CaSO4 in I41/amd by r2SCAN -> energy above hull (E_hull) 16 meV atom⁻¹, cohesive energy of the solid 5.11 eV per atom, density ρ 3.05 g cm⁻³; vs expt.: CaSO4 (Cmcm): cohesive energy 2887.8 kJ/mol (298 K, enthalpy of atomisation at 298.15 K), density 2.96 g/cm³ (anhydrous)
rubidium plutonium fluoride Rb₄PuF₁₀ in P4/m, #83 by r2SCAN -> enthalpy of formation -3.0 eV per atom